- Sr2AuN (Cmcm): r²SCAN + spin-orbit coupling (remark: The undoped crystal's own electrons and holes change the coefficient by 10 μV/K or more up to 10²⁰ per cm³ at 300 K, up to 10²⁰ at 600 K and up to 10²¹ at 900 K, and the second set's often at heavier doping and lower temperature too. Those values, of which some even have their sign reversed, hang on the gap, and on giving electrons and holes the same relaxation time. r2SCAN can close a real gap) undoped Seebeck coefficient (a, 300 K) -77 μV/K, undoped Seebeck coefficient (a, 600 K) -104 μV/K, undoped Seebeck coefficient (a, 900 K) -110 μV/K, undoped Seebeck coefficient (b, 300 K) -61 μV/K, undoped Seebeck coefficient (b, 600 K) -16 μV/K
- Ba2 S1 Se3 Ti1 (Immm): r²SCAN + spin-orbit coupling (remark: The undoped crystal's own electrons and holes change the coefficient by 10 μV/K or more up to 10²⁰ per cm³ at 300 K, up to 10²⁰ at 600 K and up to 10²¹ at 900 K, and the second set's often at heavier doping and lower temperature too. Those values, of which some even have their sign reversed, hang on the gap, and on giving electrons and holes the same relaxation time. r2SCAN usually makes a gap too narrow. HSE06 gives these bands a gap of 0.36 eV) undoped Seebeck coefficient (300 K) -51 μV/K, undoped Seebeck coefficient (600 K) -27 μV/K, undoped Seebeck coefficient (900 K) -20 μV/K
- Sr2SnSbP (P21/m): HSE06 + spin-orbit coupling undoped Seebeck coefficient (600 K) -525 μV/K, undoped Seebeck coefficient (900 K) -362 μV/K
- silver aluminum tin sulfide AgAlSnS₄ (Imma): r²SCAN + spin-orbit coupling (remark: The undoped crystal's own electrons and holes change the coefficient by 10 μV/K or more up to 10¹⁹ per cm³ at 900 K, and the second set's often at heavier doping and lower temperature too. Those values hang on the gap, and on giving electrons and holes the same relaxation time. r2SCAN usually makes a gap too narrow. HSE06 gives these bands a gap of 1.41 eV) undoped Seebeck coefficient (a, 600 K) -365 μV/K, undoped Seebeck coefficient (a, 900 K) -250 μV/K, undoped Seebeck coefficient (b, 600 K) -399 μV/K, undoped Seebeck coefficient (b, 900 K) -267 μV/K, undoped Seebeck coefficient (c, 600 K) -327 μV/K, undoped Seebeck coefficient (c, 900 K) -237 μV/K
- Ca6 Se1 Te5 (C2/m): r²SCAN + spin-orbit coupling undoped Seebeck coefficient (900 K) -235 μV/K
- O1 S1 Sb2 Se1 (C2/m): r²SCAN + spin-orbit coupling (remark: The undoped crystal's own electrons and holes change the coefficient by 10 μV/K or more up to 10¹⁸ per cm³ at 900 K, and the second set's often at heavier doping and lower temperature too. Those values hang on the gap, and on giving electrons and holes the same relaxation time. r2SCAN usually makes a gap too narrow. HSE06 gives these bands a gap of 1.57 eV) undoped Seebeck coefficient (600 K) -595 μV/K, undoped Seebeck coefficient (900 K) -459 μV/K
- CuPtGaO4 (Imma): r²SCAN + spin-orbit coupling (remark: The undoped crystal's own electrons and holes change the coefficient by 10 μV/K or more up to 10¹⁹ per cm³ at 600 K and up to 10²⁰ at 900 K, and the second set's often at heavier doping and lower temperature too. Those values, of which some even have their sign reversed, hang on the gap, and on giving electrons and holes the same relaxation time. r2SCAN usually makes a gap too narrow. HSE06 gives these bands a gap of 1.43 eV; The holes are so heavy that they may hop rather than move in bands, which the calculation assumes) undoped Seebeck coefficient (c, 300 K) -583 μV/K, undoped Seebeck coefficient (c, 600 K) -369 μV/K, undoped Seebeck coefficient (c, 900 K) -299 μV/K
- Pt4 S3 Se1 (P4̄m2): r²SCAN + spin-orbit coupling (remark: The undoped crystal's own electrons and holes change the coefficient by 10 μV/K or more up to 10¹⁸ per cm³ at 600 K and up to 10¹⁹ at 900 K, and the second set's often at heavier doping and lower temperature too. Those values hang on the gap, and on giving electrons and holes the same relaxation time. r2SCAN usually makes a gap too narrow. HSE06 gives these bands a gap of 1.44 eV) undoped Seebeck coefficient (300 K) 214 μV/K, undoped Seebeck coefficient (600 K) 61 μV/K, undoped Seebeck coefficient (900 K) 13 μV/K
- Ag2 Ca1 Ge1 Se4 (I222): HSE06 + spin-orbit coupling undoped Seebeck coefficient (300 K) -193 μV/K, undoped Seebeck coefficient (600 K) -71 μV/K, undoped Seebeck coefficient (900 K) -30 μV/K
- suredaite (PbSnS₃): HSE06 + spin-orbit coupling undoped Seebeck coefficient (a, 900 K) 552 μV/K, undoped Seebeck coefficient (b, 900 K) -199 μV/K, undoped Seebeck coefficient (c, 900 K) -715 μV/K
- samarium copper phosphide SmCuP₂ (I4/mmm): r²SCAN + spin-orbit coupling (remark: The undoped crystal's own electrons and holes change the coefficient by 10 μV/K or more up to 10²¹ per cm³ at 300 K, up to 10²¹ at 600 K and up to 10²¹ at 900 K, and the second set's often at heavier doping and lower temperature too. Those values, of which some even have their sign reversed, hang on the overlap, and on giving electrons and holes the same relaxation time. r2SCAN can close a real gap. In the DFT code and without spin-orbit coupling, HSE06 gives these bands no gap) undoped Seebeck coefficient (300 K) -1 μV/K, undoped Seebeck coefficient (600 K) -5 μV/K, undoped Seebeck coefficient (900 K) -9 μV/K
- Pb2Bi2Se5 (P-3m1): HSE06 + spin-orbit coupling undoped Seebeck coefficient (a, 300 K) -172 μV/K, undoped Seebeck coefficient (c, 300 K) 6 μV/K, undoped Seebeck coefficient (c, 600 K) 272 μV/K, undoped Seebeck coefficient (c, 900 K) 350 μV/K
- Ag3 S2 Sb1 Se2 (C2): HSE06 + spin-orbit coupling undoped Seebeck coefficient (600 K) -437 μV/K, undoped Seebeck coefficient (900 K) -339 μV/K
- Ag2 In2 Se1 Te3 (C2): r²SCAN + spin-orbit coupling (remark: The undoped crystal's own electrons and holes change the coefficient by 10 μV/K or more up to 10¹⁸ per cm³ at 600 K and up to 10¹⁹ at 900 K, and the second set's often at heavier doping and lower temperature too. Those values, of which some even have their sign reversed, hang on the gap, and on giving electrons and holes the same relaxation time. r2SCAN usually makes a gap too narrow. HSE06 gives these bands a gap of 0.79 eV) undoped Seebeck coefficient (best conducting, 300 K) -443 μV/K, undoped Seebeck coefficient (best conducting, 600 K) -242 μV/K, undoped Seebeck coefficient (best conducting, 900 K) -164 μV/K, undoped Seebeck coefficient (second, 300 K) -551 μV/K, undoped Seebeck coefficient (second, 600 K) -271 μV/K, undoped Seebeck coefficient (second, 900 K) -183 μV/K
- intermetallic Ba₂Ca₃Bi₄ (P2₁/c): r²SCAN + spin-orbit coupling (remark: The undoped crystal's own electrons and holes change the coefficient by 10 μV/K or more up to 10¹⁸ per cm³ at 300 K, up to 10¹⁹ at 600 K and up to 10²⁰ at 900 K, and the second set's often at heavier doping and lower temperature too. Those values hang on the gap, and on giving electrons and holes the same relaxation time. r2SCAN usually makes a gap too narrow. HSE06 gives these bands a gap of 0.31 eV) undoped Seebeck coefficient (best conducting, 300 K) 147 μV/K, undoped Seebeck coefficient (best conducting, 600 K) 275 μV/K, undoped Seebeck coefficient (best conducting, 900 K) 205 μV/K, undoped Seebeck coefficient (second, 300 K) 408 μV/K, undoped Seebeck coefficient (second, 600 K) 144 μV/K, undoped Seebeck coefficient (second, 900 K) 107 μV/K
- KY2CuS4 (Cmcm): r²SCAN + spin-orbit coupling (remark: The undoped crystal's own electrons and holes change the coefficient by 10 μV/K or more up to 10¹⁸ per cm³ at 900 K, and the second set's often at heavier doping and lower temperature too. Those values hang on the gap, and on giving electrons and holes the same relaxation time. r2SCAN usually makes a gap too narrow) undoped Seebeck coefficient (600 K) -393 μV/K, undoped Seebeck coefficient (900 K) -355 μV/K
- Cd2 Se1 Te2 Zn1 (Cmc2₁): r²SCAN + spin-orbit coupling undoped Seebeck coefficient (600 K) -754 μV/K, undoped Seebeck coefficient (900 K) -508 μV/K
- magnesium mercury telluride MgHg₂Te₃ (Cmc2₁): r²SCAN + spin-orbit coupling (remark: The undoped crystal's own electrons and holes change the coefficient by 10 μV/K or more up to 10¹⁸ per cm³ at 600 K and up to 10¹⁹ at 900 K, and the second set's often at heavier doping and lower temperature too. Those values, of which some even have their sign reversed, hang on the gap, and on giving electrons and holes the same relaxation time. r2SCAN usually makes a gap too narrow. HSE06 gives these bands a gap of 0.83 eV) undoped Seebeck coefficient (a, 300 K) -657 μV/K, undoped Seebeck coefficient (a, 600 K) -346 μV/K, undoped Seebeck coefficient (a, 900 K) -230 μV/K, undoped Seebeck coefficient (b, 300 K) -650 μV/K, undoped Seebeck coefficient (b, 600 K) -345 μV/K, undoped Seebeck coefficient (b, 900 K) -229 μV/K
- WMoS4 (P-6m2): HSE06 + spin-orbit coupling undoped Seebeck coefficient (a, 900 K) -125 μV/K
- YAg3Te3 (R-3): HSE06 + spin-orbit coupling undoped Seebeck coefficient (900 K) 344 μV/K
- Cu2CdSnTeSe3 (Cm): r²SCAN + spin-orbit coupling (remark: The undoped crystal's own electrons and holes change the coefficient by 10 μV/K or more up to 10¹⁹ per cm³ at 300 K, up to 10²⁰ at 600 K and up to 10²⁰ at 900 K, and the second set's often at heavier doping and lower temperature too. Those values, of which some even have their sign reversed, hang on the gap, and on giving electrons and holes the same relaxation time. r2SCAN usually makes a gap too narrow. HSE06 gives these bands a gap of 0.53 eV) undoped Seebeck coefficient (best conducting, 300 K) -40 μV/K, undoped Seebeck coefficient (best conducting, 600 K) -43 μV/K, undoped Seebeck coefficient (best conducting, 900 K) -40 μV/K, undoped Seebeck coefficient (second, 300 K) -85 μV/K, undoped Seebeck coefficient (second, 600 K) -88 μV/K, undoped Seebeck coefficient (second, 900 K) -84 μV/K
- barium gold nitride Ba₂AuN (R3̄m): HSE06 + spin-orbit coupling undoped Seebeck coefficient (600 K) -316 μV/K, undoped Seebeck coefficient (900 K) -245 μV/K
- lanthanum zinc tin sulfide La₂ZnSnS₅ (Cmc2₁): r²SCAN + spin-orbit coupling (remark: The undoped crystal's own electrons and holes change the coefficient by 10 μV/K or more up to 10¹⁹ per cm³ at 900 K, and the second set's often at heavier doping and lower temperature too. Those values hang on the gap, and on giving electrons and holes the same relaxation time. r2SCAN usually makes a gap too narrow. HSE06 gives these bands a gap of 1.09 eV) undoped Seebeck coefficient (a, 600 K) -272 μV/K, undoped Seebeck coefficient (a, 900 K) -267 μV/K, undoped Seebeck coefficient (b, 600 K) 222 μV/K, undoped Seebeck coefficient (b, 900 K) 214 μV/K, undoped Seebeck coefficient (c, 600 K) 99 μV/K, undoped Seebeck coefficient (c, 900 K) 15 μV/K
- MgAs2 (I4122): HSE06 + spin-orbit coupling undoped Seebeck coefficient (a, 900 K) -569 μV/K, undoped Seebeck coefficient (c, 900 K) -364 μV/K